1. gadolinium boride (GdB6) (#221): DFT (PBEsol) unit cell volume (7 atoms) 68.32 Å³
2. platinum nickel silicide (Pt2NiSi) (#69): DFT (r2SCAN) cell volume V 426.0 Å³, number of atoms in the cell 32
3. thallium thorium fluoride (Tl2ThF6) (#189): DFT (r2SCAN) unit cell volume 157.0 Å³, number of formula units Z 1
4. barium palladium phosphide (BaPd2P2) (#123): r2SCAN+rVV10 unit-cell volume 102.8 Å³, number of atoms in the cell 5, volume per atom 20.55 Å³
5. potassium calcium chromium fluoride (K4CaCr3F12) (#148): r2SCAN+rVV10 cell volume V (hexagonal axes, 60 atoms) 888.0 Å³, volume per atom 14.80 Å³
6. c-BN: revPBE cell volume V 47.68 Å³, number of formula units Z 4, volume per atom 5.960 Å³
7. titanium platinum sulfide (Ti3PtS8) (#164): rev-vdW-DF2 unit-cell volume 226.5 Å³, number of formula units Z 1
8. MgSc4C2S (#187): DFT (PBEsol) unit cell volume (Z = 1) 136.9 Å³
9. yttrium telluride (YTe) (#221): DFT (PBEsol) cell volume 51.86 Å³, number of formula units Z 1
10. Zn4S3Se (#156): PET-MAD-S 1.6 (machine-learned potential) cell volume V (8 atoms) 162.9 Å³
11. intermetallic Y5Pd4 (#2): DFT (r2SCAN) volume of the conventional unit cell (18 atoms) 441.0 Å³
12. potassium lithium telluride (KLiTe) (#62): PET-OMat-S (machine-learned potential) volume of the conventional unit cell 354.7 Å³, number of formula units Z 4
13. Ga4Al3As3Sb4 (#160): DFT (PBEsol) volume of the conventional unit cell (hexagonal axes) 1105 Å³, number of atoms in the cell 42
14. intermetallic IrAgNi2Al4 (#107): DFT (r2SCAN) cell volume 213.3 Å³, number of formula units Z 2
15. intermetallic TiNi3PtAl (#139): DFT (r2SCAN) unit cell volume 296.9 Å³, number of atoms in the cell 24, volume per atom 12.37 Å³
16. CeBiNSe2 (P4/nmm): DFT (r2SCAN) cell volume 243.2 Å³, number of formula units Z 2, volume per atom 24.32 Å³
17. intermetallic RhPd3 (#59): DFT (r2SCAN) (remark: doubtful: the run may have ended in a false, metastable or unconverged electronic or spin state) cell volume V (8 atoms) 117.8 Å³, volume per atom 14.73 Å³
18. CuSc2Te2F4 (#25): r2SCAN+rVV10 cell volume V (Z = 3) 552.4 Å³
19. intermetallic FeCo2Pd (#99): DFT (PBE) volume of the unit cell (Z = 1) 49.48 Å³, volume per atom 12.37 Å³
20. β-tridymite SiO2 (P63/mmc): BKS (force field) unit cell volume 203.2 Å³, number of formula units Z 4
21. ZrSiC2 (R3m): DFT (r2SCAN) unit-cell volume (hexagonal axes, Z = 3) 160.2 Å³
22. copper nickel bromide (CuNiBr4) (#7): r2SCAN+U+rVV10 unit cell volume 286.8 Å³, number of atoms in the cell 12
23. lead tin tantalum oxide (Pb4Sn2Ta2O13) (#44): optB88-vdW volume of the conventional unit cell 625.0 Å³, number of formula units Z 2
24. zinc copper oxide (ZnCuO2) (#123): DFT (PBEsol) unit cell volume (Z = 1) 37.76 Å³